Calculated properties

Crystal, Symmetry, Functional, Remark, Result
BaCu10P4, C2/m, DFT-r2SCAN, -, volume of the unit cell 855.0 Å³; number of formula units Z 4
Ta4Ni5Sn5, No. 82, DFT-r2SCAN, -, volume of the unit cell 518.6 Å³; number of atoms in the cell 28
MnOsO4, No. 65, DFT-r2SCAN, -, volume of the unit cell (12 atoms) 121.8 Å³
K2WBr6, No. 225, PET-OMat-S (machine-learned potential), -, volume of the unit cell (36 atoms) 1207 Å³
niobium metal, No. 227, DFT-HSE06, -, volume of the unit cell 441.7 Å³; number of atoms in the cell 24; volume per atom 18.40 Å³
Sc2CoIn, No. 123, DFT (LDA), doubtful, volume of the unit cell 70.01 Å³; number of atoms in the cell 4; volume per atom 17.50 Å³
AgCuZnSnSe4, No. 1, DFT-PBEsol, -, volume of the unit cell (Z = 3) 579.7 Å³
Sr4SnS5, No. 139, DFT-PBEsol, -, volume of the unit cell 522.0 Å³; number of formula units Z 2
RuTeSe, No. 198, DFT-r2SCAN, -, volume of the unit cell 240.0 Å³; number of atoms in the cell 12; volume per atom 20.00 Å³
TlYNbO2, No. 139, DFT-r2SCAN, -, volume of the unit cell 692.0 Å³; number of formula units Z 8
CuSn, No. 191, r2SCAN+rVV10, -, volume of the unit cell (6 atoms) 113.4 Å³
cubic LaFeO3, Pm-3m, WC, doubtful, volume of the unit cell 55.77 Å³; number of atoms in the cell 5; volume per atom 11.15 Å³
TaRhFe, No. 194, DFT-PBEsol, -, volume of the unit cell 81.08 Å³; number of formula units Z 2; volume per atom 13.51 Å³
PbCdSTe, No. 160, DFT-PBEsol, -, "volume of the unit cell (hexagonal axes, 24 atoms) 628.2 Å³"
La4Rh3, No. 220, DFT-r2SCAN, -, volume of the unit cell 726.3 Å³; number of formula units Z 4
Sr2Fe3O3S2, No. 55, DFT-PBEsol, -, volume of the unit cell (20 atoms) 282.9 Å³